[r2SCAN+U] Sr6YMn(BO3)6 (P-1): elastic constant (C24) = 9.5 GPa, elastic constant (C25) = 7.2 GPa, elastic constant (C26) = 0.6 GPa, elastic constant (C34) = 7.6 GPa, elastic constant (C35) = 16.1 GPa, elastic constant (C36) = 3.8 GPa
[r²SCAN] AgGa2Mg6 (C2/m, no. 12): elastic constant (C44) = 11.4 GPa, elastic constant (C55) = 12.1 GPa, elastic constant (C66) = 17.6 GPa, elastic constant (C15) = 11.3 GPa, elastic constant (C25) = -10.6 GPa, elastic constant (C35) = 0.2 GPa
[r²SCAN] Au4CuPd2 (C2/m, no. 12): elastic constant (C46) = 4.5 GPa
[r²SCAN] Pb2ZrTiO6 (lead zirconate titanate 50/50) (R3, no. 146): elastic constant (C11) = 211 GPa, elastic constant (C12) = 78.1 GPa, elastic constant (C13) = 32.4 GPa, elastic constant (C33) = 144 GPa, elastic constant (C44) = 16.5 GPa, elastic constant (C14) = -23.2 GPa
[r²SCAN] WPd4 (R-3m): elastic constant (C11) = 276 GPa, elastic constant (C12) = 244 GPa, elastic constant (C13) = 122 GPa, elastic constant (C33) = 357 GPa, elastic constant (C44) = 58.2 GPa, elastic constant (C14) = -27.6 GPa
[r²SCAN] Ba2La(CO3)3F (P21/m): elastic constant (C46) = -7.7 GPa
[r²SCAN] AgLa3Rh (Cmcm, no. 63): elastic constant (C44) = 6.5 GPa, elastic constant (C55) = 17.5 GPa, elastic constant (C66) = 16.8 GPa
[r²SCAN] AsCV3 (Cmcm, no. 63): elastic constant (C44) = 47.4 GPa, elastic constant (C55) = 121 GPa, elastic constant (C66) = 146 GPa
[r²SCAN] Ca2NbO6Sc (P2_1/c, no. 14): elastic constant (C11) = 276 GPa, elastic constant (C12) = 120 GPa, elastic constant (C13) = 94.5 GPa, elastic constant (C22) = 304 GPa, elastic constant (C23) = 95.1 GPa, elastic constant (C33) = 300 GPa
[r²SCAN] SrTiF6 (strontium fluorotitanate) (R-3m, no. 166): elastic constant (C11) = 102 GPa, elastic constant (C12) = 64.9 GPa, elastic constant (C13) = 35.6 GPa, elastic constant (C33) = 133 GPa, elastic constant (C44) = 21.8 GPa, elastic constant (C14) = 3.9 GPa
[r²SCAN] α-GeLi2S4Zn: elastic constant (C44) = 22.1 GPa, elastic constant (C55) = 18.0 GPa, elastic constant (C66) = 24.3 GPa
[r2SCAN+U] Ba3O9V2Zr (C2, no. 5): elastic constant (C46) = -21.2 GPa
[r²SCAN] IrNiZn2 (P4/mmm, no. 123): elastic constant (C11) = 333 GPa, elastic constant (C12) = 88.4 GPa, elastic constant (C13) = 176 GPa, elastic constant (C33) = 259 GPa, elastic constant (C44) = 133 GPa, elastic constant (C66) = 49.1 GPa
[r²SCAN] LaSnGe (Cmcm): elastic constant (C44) = 3.3 GPa, elastic constant (C55) = 49.6 GPa, elastic constant (C66) = 10.6 GPa
[r2SCAN+rVV10] MoS10Ta4 (Cm, no. 8): elastic constant (C44) = 22.7 GPa, elastic constant (C55) = 45.0 GPa, elastic constant (C66) = 66.0 GPa, elastic constant (C15) = 56.7 GPa, elastic constant (C25) = 19.8 GPa, elastic constant (C35) = 10.3 GPa
[r²SCAN] CaSr2Zn9 (R-3m, no. 166): elastic constant (C11) = 80.9 GPa, elastic constant (C12) = 41.4 GPa, elastic constant (C13) = 33.9 GPa, elastic constant (C33) = 103 GPa, elastic constant (C44) = 22.1 GPa, elastic constant (C14) = -3.3 GPa
[r²SCAN] CoLa2Mg4Rh (Amm2, no. 38): elastic constant (C44) = 23.3 GPa, elastic constant (C55) = 30.4 GPa, elastic constant (C66) = 52.1 GPa
[r²SCAN] La4O7Pt (C2/m, no. 12): elastic constant (C44) = 38.4 GPa, elastic constant (C55) = 57.9 GPa, elastic constant (C66) = 77.8 GPa, elastic constant (C15) = -6.6 GPa, elastic constant (C25) = -5.6 GPa, elastic constant (C35) = 16.5 GPa
[r²SCAN] Sr2GaGe (P21/m): elastic constant (C11) = 67.9 GPa, elastic constant (C12) = 18.2 GPa, elastic constant (C13) = 21.1 GPa, elastic constant (C22) = 87.2 GPa, elastic constant (C23) = 19.3 GPa, elastic constant (C33) = 73.6 GPa
[r²SCAN] Ba2KO15P5 (Pc, no. 7): elastic constant (C11) = 72.5 GPa, elastic constant (C12) = 25.9 GPa, elastic constant (C13) = 34.7 GPa, elastic constant (C22) = 65.3 GPa, elastic constant (C23) = 31.7 GPa, elastic constant (C33) = 57.9 GPa
[r²SCAN] AlSi3Zr2 (Amm2, no. 38): elastic constant (C11) = 260 GPa, elastic constant (C12) = 111 GPa, elastic constant (C13) = 59.6 GPa, elastic constant (C22) = 241 GPa, elastic constant (C23) = 66.0 GPa, elastic constant (C33) = 185 GPa
[r²SCAN] Mg3YZn (P2_1/m, no. 11): elastic constant (C44) = 51.2 GPa, elastic constant (C55) = 36.5 GPa, elastic constant (C66) = 44.4 GPa, elastic constant (C15) = 1.3 GPa, elastic constant (C25) = -3.4 GPa, elastic constant (C35) = 2.1 GPa
[r2SCAN+U] Ba4Cu6NiO15Y2 (Cm, no. 8): elastic constant (C46) = 0.0 GPa
[r²SCAN] Cu3GeO4 (Cm): elastic constant (C44) = 31.7 GPa, elastic constant (C55) = 42.0 GPa, elastic constant (C66) = 18.9 GPa, elastic constant (C15) = -21.3 GPa, elastic constant (C25) = -14.2 GPa, elastic constant (C35) = -31.9 GPa